FePd12Cu6 [R-3]
functional: r²SCAN
Pd–Cu nearest-neighbor distance: 2.65 angstrom
NN Pd–Pd separation: 2.66 angstrom
Fe–Pd nearest-neighbor distance: 2.71 angstrom

orthorhombic Y₃UO₇ [Cmcm, no. 63]
functional: r2SCAN+U
U–O nearest-neighbor distance: 2.10 angstrom
Y–O nearest-neighbor distance: 2.23 angstrom

tetragonal Pt₄Cu₃Ga [I4/mmm, no. 139]
functional: r²SCAN
Pt–Cu nearest-neighbor distance: 2.63 angstrom
Pt–Ga nearest-neighbor distance: 2.63 angstrom

monoclinic Pd₅PtSe₁₂ [C2/m, no. 12]
functional: r2SCAN+rVV10
Pd–Se nearest-neighbor distance: 2.51 angstrom
Pt–Se nearest-neighbor distance: 2.51 angstrom

trigonal LaPt₂ZnGa₂ [P-3m1, no. 164]
functional: r²SCAN
Pt–Ga nearest-neighbor distance: 2.51 angstrom
Zn–Ga nearest-neighbor distance: 2.83 angstrom
La–Pt nearest-neighbor distance: 3.28 angstrom

orthorhombic PbY₂O₅ [Pbam, no. 55]
functional: r²SCAN
Pb–O nearest-neighbor distance: 2.17 angstrom
Y–O nearest-neighbor distance: 2.32 angstrom

monoclinic CsCrH₂F₆ [C2/c, no. 15]
functional: r2SCAN+U+rVV10
H–F nearest-neighbor distance: 0.97 angstrom
Cr–F nearest-neighbor distance: 1.88 angstrom
Cs–F nearest-neighbor distance: 2.99 angstrom

cubic Y₁₂Ni₆Te [Im-3, no. 204]
functional: r²SCAN
NN Ni–Ni separation: 2.41 angstrom
Y–Ni nearest-neighbor distance: 2.61 angstrom
Y–Te nearest-neighbor distance: 3.54 angstrom

tetragonal RhIr₂Al₃ [P4/mmm, no. 123]
functional: r²SCAN
Rh–Al nearest-neighbor distance: 2.57 angstrom
Ir–Al nearest-neighbor distance: 2.59 angstrom

monoclinic Na₂Cr₂AsS₆ [C2/m, no. 12]
functional: r²SCAN
Cr–S nearest-neighbor distance: 2.40 angstrom
As–S nearest-neighbor distance: 2.46 angstrom
Na–S nearest-neighbor distance: 2.86 angstrom

C5H6NO7V3 [P21]
functional: r2SCAN+rVV10
N–H nearest-neighbor distance: 1.04 angstrom
H–C nearest-neighbor distance: 1.08 angstrom
V–O nearest-neighbor distance: 1.60 angstrom
H–O nearest-neighbor distance: 1.69 angstrom

hexagonal Y₆IrBi₂ [P-62m, no. 189]
functional: r2SCAN+rVV10
Y–Ir nearest-neighbor distance: 2.88 angstrom
Y–Bi nearest-neighbor distance: 3.25 angstrom

orthorhombic Ga₃Al₅ [Cmmm, no. 65]
functional: r²SCAN
Ga–Al nearest-neighbor distance: 2.80 angstrom
NN Al–Al separation: 2.83 angstrom

Mg3ZnO4 [Cmmm]
functional: r²SCAN
Mg–O nearest-neighbor distance: 2.09 angstrom
Zn–O nearest-neighbor distance: 2.13 angstrom

monoclinic CuSbAsO₆ [C2/c, no. 15]
functional: r²SCAN
As–O nearest-neighbor distance: 1.81 angstrom
Sb–O nearest-neighbor distance: 1.95 angstrom
Cu–O nearest-neighbor distance: 1.98 angstrom

Cu2U3O8(CO3)2(OH)2·4H2O [P-1]
functional: r2SCAN+rVV10
H–O nearest-neighbor distance: 0.97 angstrom
C–O nearest-neighbor distance: 1.27 angstrom
U–O nearest-neighbor distance: 1.80 angstrom
Cu–O nearest-neighbor distance: 1.93 angstrom

triclinic C₁₈H₃₀Ag₆N₄O₁₈S₂ [P-1, no. 2]
functional: r2SCAN+rVV10
O–H nearest-neighbor distance: 0.97 angstrom
N–H nearest-neighbor distance: 1.02 angstrom
C–H nearest-neighbor distance: 1.08 angstrom
C–O nearest-neighbor distance: 1.24 angstrom
NN C–C separation: 1.37 angstrom
O–S nearest-neighbor distance: 1.46 angstrom

tetragonal K₄H₂S [I4₁/amd, no. 141]
functional: r2SCAN+rVV10
K–H nearest-neighbor distance: 2.81 angstrom
K–S nearest-neighbor distance: 3.05 angstrom

La2Rh4AsP3 [P-4m2]
functional: r²SCAN
Rh–P nearest-neighbor distance: 2.40 angstrom
Rh–As nearest-neighbor distance: 2.41 angstrom
La–As nearest-neighbor distance: 3.18 angstrom

SrSn3Te4 [P4/mmm]
functional: r2SCAN+rVV10
Sn–Te nearest-neighbor distance: 3.14 angstrom
Sr–Te nearest-neighbor distance: 3.21 angstrom

Cr2Pd4Au3 [C2/m]
functional: r²SCAN
Cr–Pd nearest-neighbor distance: 2.77 angstrom
Pd–Au nearest-neighbor distance: 2.77 angstrom

monoclinic Rb₂KNpS₄ [P2/m, no. 10]
functional: r2SCAN+rVV10
Np–S nearest-neighbor distance: 2.51 angstrom
K–S nearest-neighbor distance: 3.08 angstrom
Rb–S nearest-neighbor distance: 3.20 angstrom

trigonal Mo₃ReBe₈ [P3m1, no. 156]
functional: r²SCAN
NN Be–Be separation: 2.16 angstrom
Mo–Be nearest-neighbor distance: 2.57 angstrom
Re–Be nearest-neighbor distance: 2.58 angstrom

monoclinic CuCrTe₄ [P2/m, no. 10]
functional: r2SCAN+rVV10
Cu–Te nearest-neighbor distance: 2.56 angstrom
Cr–Te nearest-neighbor distance: 2.71 angstrom